Computed values

## Ca12Al14O33 (I-4)
r2SCAN results
total magnetic moment per formula unit: 0.00 μB